Q: What does r2SCAN+rVV10 with HSE06 band edges give for R-3m PtCoO2(01-12) on a Cmce LaOS(110) substrate (remark: this method failed a lab check: a barrier's change between two metals on one substrate)?
A: The electron barrier height is 2.11 eV and the hole barrier height is 0.403 eV.

Q: What does HSE06 give for Sr2MnN2 (C2/m)?
A: The computed minimum direct energy gap is 1.01 eV.

Task: estimate the r2SCAN result for CaTa2Rh3 (P4/mmm).
Answer: interband imaginary permittivity ε″ at 3 eV 19 and interband imaginary permittivity ε″ at 5 eV 12

Q: What does r2SCAN+rVV10 give for C15H19NO2 (P-1)?
A: The mean atomic volume is 8 Å³ per atom.

Task: estimate the r2SCAN result for lithium superoxide (Cccm).
Answer: ΔEf -0.9 eV per atom

Q: What does r2SCAN give for CaAuInAl (Amm2)?
A: The shear modulus is 41.8 GPa, the elastic modulus is 105 GPa, the Poisson's coefficient ν is 0.25, the mass per unit volume is 7.24 g/cc, the incompressibility K is 68.9 GPa and the AU is 0.47.

Q: What does r2SCAN+U give for MnInVF6 (C2)?
A: The stiffness matrix element C11 is 72.6 GPa, the stiffness matrix element C12 is 45.5 GPa, the stiffness matrix element C13 is 23.8 GPa, the stiffness matrix element C22 is 68.7 GPa, the stiffness matrix element C23 is 24.0 GPa and the stiffness matrix element C33 is 30.2 GPa.

Q: What does r2SCAN give for L12 FeNi3 (600 K)?
A: The third-order force as a percentage of the second-order force for classical thermal displacements is 21, the percentage contribution of four-phonon processes to the scattering of heat-carrying phonons is 25 and the tunnelling contribution as a percentage of thermal conductivity is 2.

Q: What does r2SCAN give for Y2Ag2Se3S (Cm) (300 K)?
A: The lattice heat conductivity is 1.5 W/m·K, the isotope-pure lattice thermal conductivity (LTC) is 1.5 W/m·K, the lattice thermal conductivity κL for 100 nm grains is 1.1 W/m·K, the thermal diffusivity due to phonons is 0.87 mm²/s, the CV per unit volume is 1.67 MJ/(m³ K) and the anharmonic phonon linewidth as a percentage of phonon frequency (weighted by heat capacity) is 4.0.

Q: What does HSE06 give for AsPO5 (C2/c)?
A: The computed bandgap is 4.8 eV.

Q: What does r2SCAN give for a neutral S vacancy in Cu2SiS3 (Cmc2_1) (Wyckoff position 8b (0.16, 0.18, 0.38), in the S-rich limit)?
A: The E_f is 2.6 eV.

Q: What does HSE06 give for Mg2CrWO6 (P1)?
A: The computed bandgap is 1.3 eV.